First-principles data

[r²SCAN] LiAlS2 in Pna21: hole effective mass along the c axis = 1.9 m_e, effective mass of holes in the a direction = 2.3 m_e, hole effective mass along the b axis = 4.3 m_e
[r²SCAN+rVV10] CuPtCl4 in C2/c: hole effective mass at 20° from [10−1] = 1.1 m_e, hole effective mass at 8° from [101] = 2.5 m_e, hole effective mass along the b axis = 3.6 m_e
[r²SCAN+rVV10] Fr2SiS4 in C2/m: hole effective mass along the b axis = 0.69 m_e, hole mass 2° off the a-axis = 3.5 m_e, m* of holes at 2° from the normal to (001) = 20 m_e
[r²SCAN] Tl3PbCu2F9 in C2/m: hole effective mass at 17° from [10−1] = 5.3 m_e, hole effective mass along the b axis = 7.0 m_e, hole effective mass at 19° from [101] = 16 m_e